r2SCAN+SOC run on CaYSe2 in P4/mmm (remark: doubtful: it includes the strain energy of another functional's geometry) finished: ΔH_f = -2.2 eV per atom
HSE06 + SOC run on MoN2 in P63/mmc, holes finished: S at carrier concentration 1e+18 cm⁻³ and T = 900 K = 631 uV/K, S at carrier concentration 1e+19 cm⁻³ and T = 900 K = 434 uV/K, S at carrier concentration 1e+20 cm⁻³ and T = 900 K = 248 uV/K, S at carrier concentration 1e+21 cm⁻³ and T = 900 K = 103 uV/K
PBEsol run on SrCdO₂ in #62 (remark: doubtful) finished: average electronic part of the relative permittivity = 5.172, zero-frequency electronic refractive index (directional average) = 2.274
HSE06 run on Zr₂AuC in #11, neutral point defect V_Au, 32-atom cell, from the pure elements (remark: doubtful: it includes the strain energy of another functional's geometry) finished: E_form = 2.1 eV
r2SCAN run on Sn3Pb2Si in P3m1 finished: average DOS within approximately ±0.4 eV of the Fermi level = 0.165 states/eV per atom
r2SCAN run on ZrAu₂Zn₆ in #12 finished: R(450 nm) = 61 %, R(550 nm) = 60 %, R(633 nm) = 61 %, R(650 nm) = 62 %
r2SCAN+U+rVV10 run on Rb₃Mn₂Br₅Cl₂ in #139 finished: electron effective mass in the ab plane = 0.33 m_e, c-axis electron effective mass = 1.4 m_e
r2SCAN run on Hf₃Zr₃GeSb₂ in #189 finished: theoretical band gap = 0.0 eV